First-principles data

Task: estimate the r2SCAN result for Ag2Hf6Hg4N3 in C2/m, #12.
Answer: volume of the unit cell (Z = 2) 517.5 Å³

Task: estimate the PBEsol result for MgZnSe2 in P63mc.
Answer: unit-cell volume (8 atoms) 199.8 Å³